[diffusion Monte Carlo on cohesion (with LDA's fixed nodes)] SiB2O5 (space group Pbam): cohesive energy by diffusion Monte Carlo = 6.47 eV per atom
[r2SCAN meta-GGA] Ti2V4Ga3C3 (titanium vanadium gallium carbide) (space group C2/c, #15): states at the Fermi level per eV per atom of its element (Ti 3d) = 0.52, states at the Fermi level per eV per atom of its element (V 3d) = 0.87, states at the Fermi level per eV per atom of its element (Ga 4s) = 0.007, states at the Fermi level per eV per atom of its element (Ga 4p) = 0.13, states at the Fermi level per eV per atom of its element (C 2p) = 0.042
[r2SCAN meta-GGA] Li2AlNbO4 (space group P63/mmc): formation energy = -2.78 eV/atom
[HSE06 hybrid DFT] Al2SiO5 (space group Pnnm), interstitial O: transition level above valence band (+2/+1) = 0.28 eV, transition level below conduction band (+2/+1) = 6.54 eV, transition level above valence band (+1/0) = 1.24 eV, transition level below conduction band (+1/0) = 5.58 eV, transition level above valence band (0/-1) = 2.39 eV, transition level below conduction band (0/-1) = 4.44 eV
[AM05] Pb3Bi(PO4)3 (space group Cc, #9): theoretical band gap = 3.76 eV
[r2SCAN+U] Fr2CeAgI6 (francium cerium silver iodide) (space group Fm-3m, #225): band centre from the valence band top (filled shells, I 5p) = -1.59 eV
[DD-RSH-CAM] calcium magnesium dioxide (space group P4/nmm, #129): theoretical smallest direct gap = 6.105 eV
[r2SCAN meta-GGA] Li4AlCr3O8 (space group P2/m): mean field temperature = 262 K, Curie Weiss temperature = -312 K, magnon bandwidth = 57 meV, fastest magnon speed = 16 km/s
[r2SCAN meta-GGA] chalcopyrite InAlAs2 (space group I-42d): powder d = 53.6 pm/V, largest d with pump and harmonic polarised alike = 73.2 pm/V, Miller ratio = 0.079 pm/V
[r2SCAN meta-GGA] Sr-Pd-In compound SrPd2In (space group R-3m, #166): bulk modulus = 54 GPa
[r2SCAN meta-GGA] KCuPaS3 (potassium copper protactinium sulfide) (space group Cmcm, #63): theoretical band gap = 0.72 eV
[r2SCAN meta-GGA] Zr-Ir-Ag compound Zr4IrAg (space group P4/mmm, #123): width of hyperbolic range = 0.00 eV, mean interband ε2 from 800 to 2500 nm = 46
[r2SCAN meta-GGA] Y2Ni3PdGe4 (yttrium nickel palladium germanide) (space group P-4m2, #115): superconducting gap = 0.074 meV, London penetration depth = 49 nm, coherence length = 1000 nm, Sommerfeld coefficient with phonon enhancement = 18 mJ/(K² mol of formula units), states of both spins at Fermi level = 0.53 per eV per atom, plasma energy = 4.8 eV
[PET-OMAD-S (machine-learned potential)] Zn2In3GaO8 (zinc indium gallium oxide) (space group R-3m, #166): lowest optical phonon at the zone centre (negative if imaginary) = 77.20 cm⁻¹, mean lattice thermal conductivity at 300 K = 12.53 W/(m K), lattice thermal conductivity across the c axis at 300 K = 11.94 W/(m K), lattice thermal conductivity along the c axis at 300 K = 13.70 W/(m K), mean lattice thermal conductivity at 300 K with a single isotope of each element = 12.65 W/(m K)
[r2SCAN+U] VAsO2Cl (space group P21/m, #11): formation energy = -1.52 eV/atom
[r2SCAN shifted to the HSE06 gap] InRuF6 (indium ruthenium fluoride) (space group R-3, #148): onset of direct absorption at 1 per μm = 2.82 eV, theoretical onset above band gap = 0.06 eV, onset of direct absorption at 10 per μm = 4.33 eV, direct absorption at 589 nm = 0.00 per μm, efficiency of an ideal solar cell 0.5 μm thick by direct absorption = 2.7 %
[PBEsol+SOC] Fe-Cu-Ga compound FeCuGa2 (space group P4/mmm, #123): theoretical band gap = 0.00 eV
[r2SCAN+U+rVV10] RbCuFe2Cl8 (rubidium copper iron chloride) (space group C2/m, #12): electron effective mass = 6.40 m_e
[r2SCAN+U+rVV10] KSrMnCl5 (space group C2/c): electron density of states mass = 0.29 m_e, effective density of conduction states at 300 K = 3.9e+18 per cm³, distance to the next conduction band of its spin = 1.43 eV, distance to the conduction bottom of the other spin = 0.25 eV, hole mass = 3.9 m_e, hole density of states mass = 2.1 m_e
[r2SCAN meta-GGA] CaP5 (calcium phosphide) (space group P21/m, #11): electrons per atom (filled shells, P 3p) = 3.6, band centre from the Fermi level (filled shells, P 3p) = -3.94 eV
[r2SCAN meta-GGA] orthorhombic-II hafnium dioxide: static dielectric constant = 26.3 [lab value: HfO2 (phase not stated): static permittivity = 21 (approximate value)]
[r2SCAN meta-GGA] CsLiMgH4 (space group P63mc): magnetic moment = 0.00 μB/atom
[r2SCAN+rVV10] Ge7F16 (space group Cc, #9): nearest neighbours (Ge–F) = 1.79 Å
[r2SCAN+rVV10] V-Ru compound V2Ru (space group P-3m1, #164): formation energy = -0.37 eV/atom
[r2SCAN+rVV10] BaAgTaS4 (space group P21/m): mean Bader basin volume (Ag) = 20.5 Å³, mean Bader basin volume (Ba) = 27.1 Å³, mean Bader basin volume (Ta) = 13.7 Å³, mean Bader basin volume (S) = 29.5 Å³
[r2SCAN+rVV10] TiAl(101) on Ga2O3(100) (β-gallia structure): spacing = 1.69 Å
[DFT (PBEsol)] Pb3ZnS2Se2 (space group R3m, #160): formation energy = -0.49 eV/atom
[r2SCAN meta-GGA] Zn-Sn compound Zn12Sn (space group I4/mmm, #139): unscreened plasma energy of free electrons = 7.02 eV, least unscreened plasma energy over polarisations = 6.80 eV, lowest plasmon = 12.43 eV, plasmonic quality −ε1/ε2 at 633 nm = 1.6, sunlight absorbed by an opaque piece = 13 %, daylight through a 10 nm film = 10 %
[r2SCAN+rVV10] SrMg2N2(10-11)/DyCl3(010) junction: work of separation = 0.329 J/m², shortest distance across = 2.67 Å, interface dipole = -1.27 eV
[r2SCAN meta-GGA] CaNi4Si2 (calcium nickel silicide) (space group I4/mcm, #140): formation energy = -0.51 eV/atom
[r2SCAN meta-GGA] BaCu2O4 (space group I41/a): formation energy = -1.40 eV/atom
[r2SCAN+rVV10] glassy C-H (33.3 at.% H, balance C, 1.8 g/cm3) (remark: a learned potential made the glass): Cahill-Pohl minimum thermal conductivity at 300 K = 1.8 W/(m K), Cahill-Pohl minimum thermal conductivity at high temperature = 2.8 W/(m K), longitudinal speed of sound = 9.25 km/s, transverse speed of sound = 5.29 km/s